DFT results

| crystal | space group | theory | remark | net magnetic moment [μB per formula unit] |
|---|---|---|---|---|
| CaMgHf2O6 | No. 26 | r²SCAN | - | 0.00 |
| Be2Ge2AsP3 | No. 7 | r²SCAN | - | 0.00 |
| Tl2ReCl2Br4 | C2/m | optB88-vdW | not the ground state | 3.00 |
| CoFeBi2O8 | Cmmm | DFT-LDA | doubtful: the run may have ended in a false, metastable or unconverged electronic or spin state; another spin order may be lower | 4.36 |
| Bi2SbSe3 | No. 164 | r2SCAN+D4 | - | 0.00 |
| Ba4PbBr10 | No. 71 | r2SCAN+rVV10 | - | 0.00 |
| Ti2W | No. 164 | r²SCAN | - | 0.00 |
| ScNb2Mn3 | No. 123 | MS-PBEl | doubtful: it relaxed to a cell whose proportions differ from the given one's by over 8% | 4.62 |